lithium gallium tin nitride (LiGaSn$_2$N$_4$) (space group I$\bar{4}$2m) by HSE06 => total magnetic moment per atom 0.00 μ_B/atom